Calculated properties

Task: estimate the DFT-r2SCAN result for SrHfO$_3$ (space group Pnma) (remark: no self-trapped carrier was found).
Answer: electron self-trapping energy 0.00 eV and small electron polaron binding energy on a metal or metalloid site 0.00 eV